Calculated properties

Tm3Cu4Si4 [Immm] (no spin) was studied in r²SCAN, where its formation energy equals -0.67 eV per atom.
PtTe [P42/mmc, No. 131] was studied in GGA-PBEsol, where its formation energy equals -0.18 eV per atom.
Li3TlCl6 [R3] was studied in r²SCAN+rVV10, where its formation energy equals -1.64 eV per atom.
Zn3PBr3 [Pm] was studied in r²SCAN+rVV10, where its formation energy equals -0.76 eV per atom.
PbCN2 (lead cyanamide) [C2/m, No. 12] was studied in r²SCAN, where its formation energy equals 0.06 eV per atom.
RuPo2 [R3, No. 146] was studied in r²SCAN+rVV10, where its formation energy equals -0.02 eV per atom.
Within MACE-MPA-0 (machine-learned potential), ordered In0.5Ga0.5P0.5As0.5 [Cm, No. 8] is found to have a formation energy of -0.28 eV per atom.
Within r²SCAN, CeOs4P3 [P4/mmm, No. 123] is found to have a formation energy of -0.52 eV per atom.
Within r²SCAN, Gd2OsIr3 [R-3m] is found to have a formation energy of -0.68 eV per atom.
Ca4ZrPt2Ag2 [I4/mmm, No. 139] was studied in GGA-PBEsol, where its formation energy equals -0.54 eV per atom.
Within GGA-PBE, HoPt2Ge2 [P4/nmm, No. 129] is found to have a formation energy of -0.84 eV per atom.
Within HSEsol, Cs2Ba3GeCl4 [Immm, No. 71] is found to have a formation energy of -1.84 eV per atom.
TiTaCN [P3m1] was studied in PET-OMat-S (machine-learned potential), where its formation energy equals -1.05 eV per atom.
Sr2Rh [Pnma] was studied in r²SCAN, where its formation energy equals -0.14 eV per atom.
Within r²SCAN, Al3AsS6 [R3, No. 146] is found to have a formation energy of -0.87 eV per atom.
LiPbInO4 [Imma, No. 74] was studied in r²SCAN, where its formation energy equals -1.53 eV per atom.
K2BaO2 [P-3m1] was studied in r²SCAN, where its formation energy equals -1.76 eV per atom.
Within vdW-DF, Ti2CuGa [P4/mmm, No. 123] is found to have a formation energy of -0.22 eV per atom.
Within r²SCAN, SrAc2O4 [R3m, No. 160] is found to have a formation energy of -3.32 eV per atom.
Rb4Pb3Sn [P-43n, No. 218] was studied in r²SCAN+rVV10, where its formation energy equals -0.35 eV per atom.
NiRuO2(OH)2 [Fdd2, No. 43] was studied in r²SCAN+U, where its formation energy equals -1.20 eV per atom.
PdAuCu6 [Fm-3m, No. 225] was studied in PET-OMAD-S (machine-learned potential), where its formation energy equals -0.08 eV per atom.
BeZnS2 [P-4m2, No. 115] was studied in GGA-PBEsol, where its formation energy equals -0.94 eV per atom.
Within r²SCAN+rVV10, Tl4Pb3Se5 [R-3m] is found to have a formation energy of -0.54 eV per atom.